Calculated properties

DFT (PBEsol) run on SrCa5P3At3 (space group Cm), at 4.5 GPa finished: computed smallest direct gap = 1.556 eV
r2SCAN meta-GGA run on cubic CaLaAgAl (space group #216) finished: nearest-neighbour bond length d(Ca–Ag) = 3.27 Å, nearest-neighbour bond length d(Ca–Al) = 3.27 Å, nearest-neighbour bond length d(La–Ag) = 3.27 Å
r2SCAN meta-GGA run on triclinic PtSi3P2 (space group #1) (remark: signs depend on the cell's orientation) finished: piezoelectric polarisation per unit strain, e11 = 0.02 C/m², piezoelectric polarisation per unit strain, e12 = -0.03 C/m², piezoelectric polarisation per unit strain, e13 = 0.04 C/m², piezoelectric polarisation per unit strain, e14 = 0.01 C/m², piezoelectric polarisation per unit strain, e15 = 0.03 C/m², piezoelectric polarisation per unit strain, e16 = -0.13 C/m²
r2SCAN+rVV10 run on orthorhombic ThTeS (space group #62) finished: computed Eg (direct) = 0.43 eV, computed band gap with SOC = 0.26 eV
r2SCAN meta-GGA run on tetragonal Mg2NiIn2 (space group #141) finished: nearest-neighbour bond length d(Ni–In) = 2.62 Å, nearest-neighbour bond length d(Mg–Ni) = 2.65 Å
r2SCAN with HSE06 band edges run on Ti2Pd/3C-SiC(110) interface (remark: this method failed its lab check) finished: barrier height ΦBn = 0.16 eV, barrier height ΦBp = 2.06 eV
r2SCAN meta-GGA run on trigonal Pa(SO4)2F (space group #164) finished: number of electrons in occupied 6d states per Pa atom = 1.5, Pa 6d-band center vs. VBM (occupied states) = -5.53 eV, number of electrons in occupied 5f states per Pa atom = 1.4, Pa 5f-band center vs. VBM (occupied states) = -3.13 eV, number of electrons in occupied 3p states per S atom = 1.2, S 3p-band center vs. VBM (occupied states) = -6.17 eV
r2SCAN+U run on Cs2MnF6 (space group Fm-3m) finished: site-averaged Mn spin moment (incl. induced contributions) = 3 μ_B